Computed values

[HSEsol] InI3 (R-3): volume = 39.8 Å³ per atom
[HSE06 with spin–orbit coupling] BaMgO2 (P4/nmm), holes: Seebeck coefficient at 900 K (doping 1e+18 per cm³) = 859 μV/K, Seebeck coefficient at 900 K (doping 1e+19 per cm³) = 661 μV/K, Seebeck coefficient at 900 K (doping 1e+20 per cm³) = 463 μV/K, Seebeck coefficient at 900 K (doping 1e+21 per cm³) = 264 μV/K